First-principles data

Compound; Space group; Theory; Result
Ca3MgO8; R-3; r²SCAN; cell volume V (hexagonal axes, Z = 3) 437.9 Å³
YAB (yttrium aluminium borate); R32; revPBE; "unit cell volume (hexagonal axes) 565.2 Å³; number of formula units Z 3"